## Ge₂SiN₄ (Imma, #74), under biaxial strain of -2.25% in the (001) plane
DFT (r2SCAN) results
remark: without LO-TO splitting
highest Γ-point phonon frequency: 937 1/cm